Calculated properties

Compound & Space group & Method & Result \\
\hline
trigonal Ge$_{3}$Sn & P$\bar{3}$m1, No. 164 & GFN1-xTB (tight binding) & volume of the unit cell 210.6 Å³; number of formula units Z 2 \\
monoclinic KBiP4O12 & P21/c & r2SCAN meta-GGA & volume of the unit cell 985.0 Å³; number of atoms in the cell 72 \\
ilmenite-type zinc metastannate & R$\bar{3}$, No. 148 & rigid-ion Morse (force field) & volume of the unit cell (hexagonal axes) 336.6 Å³; number of formula units Z 6; volume per atom 11.22 Å³ \\
orthorhombic Sc$_{3}$MgSe & Cmcm, No. 63 & r2SCAN meta-GGA & volume of the unit cell 474.4 Å³; number of atoms in the cell 20 \\
orthorhombic AuPtAgO$_{4}$ & Imma, No. 74 & r2SCAN meta-GGA & volume of the unit cell (28 atoms) 381.4 Å³; volume per atom 13.62 Å³ \\
orthorhombic lanthanum gallate & Imma, No. 74 & SevenNet-0+D3(BJ) (machine-learned potential) & volume of the unit cell 238.2 Å³; number of formula units Z 4; volume per atom 11.91 Å³ \\
rhombohedral In$_{2}$YNaBr$_{6}$ & R3, No. 146 & HISS & volume of the unit cell (hexagonal axes, 30 atoms) 1053 Å³ \\
tetragonal AuRhFe$_{2}$ & I4/mmm, No. 139 & r2SCAN meta-GGA & volume of the unit cell (Z = 2) 112.2 Å³; volume per atom 14.02 Å³ \\
LuNi2B2C & Fmmm & PET-OMat-S (machine-learned potential) & volume of the unit cell 252.7 Å³; number of formula units Z 4 \\
rhombohedral CaSrCl$_{4}$ & R$\bar{3}$m, No. 166 & MACE-MPA-0 (machine-learned potential) & volume of the unit cell (hexagonal axes, 18 atoms) 492.6 Å³ \\
trigonal Ge$_{3}$Ga$_{3}$Sb$_{3}$Se$_{2}$S & P31m, No. 157 & r2SCAN+D3(BJ) & volume of the unit cell 321.5 Å³; number of atoms in the cell 12 \\
monoclinic hafnium(IV) nitride & C2/m, No. 12 & PET-MAD-S 1.6 (machine-learned potential) & volume of the unit cell 182.4 Å³; number of atoms in the cell 14; volume per atom 13.03 Å³ \\